[hybrid DFT (HSE06)] alpha-CsCl (Pm-3m), (110) surface, ending in CsCl over CsCl, from the bulk band edges: surface ionization energy = 6.6 eV [experiment: CsCl (Pm-3m): surface ionisation energy 7.71 eV (photoelectric threshold)]
[r2SCAN+U] ilmenite CoTiO₃(101̄4) slab, top layer O, then 2 O, from the bulk band edges: surface ionization energy = 6.8 eV
[r2SCAN+U+rVV10] Ni(BF4)F (C2/c), (110) surface: surface ionization energy = 9.3 eV
[DFT (r2SCAN)] laurionite (Pb(OH)Cl), (100)-oriented surface, top layer PbH, then O, from the bulk band edges: surface ionization energy = 5.7 eV